Computed values

formula & symmetry & system & functional & lowest optical phonon at the zone centre (negative if imaginary) [cm⁻¹] \\
\hline
BaCaAu2Sb2 & P-3m1 & - & DFT (PBEsol) & 20.64 \\
Zr-Co-Al-Sn compound Zr4Co4AlSn & C2/m & - & MACE-MPA-0 (machine-learned potential) & 73.20 \\
Mn2PtGe (manganese platinum germanide) & P4/mmm & -3.6% uniaxial strain along [100] & HSE12 & 90.56 \\
Pb5SnS2Te4 & Pm & -3.6% biaxial strain in the (100) plane, other dimensions held & DFT (r2SCAN) & 32.95 \\